First-principles data

hexagonal Li2Pt in P63/mmc | DFT-PBE | cell volume: 83.85 Å³ | number of atoms in the cell: 6
tetragonal Al2MoO6 in P42/mnm | DFT-PBEsol | cell volume (18 atoms): 173.1 Å³ | volume per atom: 9.615 Å³
orthorhombic ZrTiV2N4 in Pmmm | SevenNet-l3i5 (machine-learned potential) | cell volume (8 atoms): 80.49 Å³
cubic Cu3AsSe4 in P-43m | DFT-r2SCAN | cell volume (8 atoms): 171.5 Å³ | volume per atom: 21.44 Å³
InAl3Sb4 in Cm | DFT-HSE06 | cell volume: 490.5 Å³ | number of atoms in the cell: 16
orthorhombic silicon carbide in Fmmm | DFT-PBEsol | cell volume (Z = 8): 181.1 Å³
VNbO4 in P21 | DFT-PBEsol | cell volume: 120.0 Å³ | number of formula units Z: 2
alpha-beryllium chloride in Ibam | r2SCAN+D4 | cell volume (Z = 4): 264.4 Å³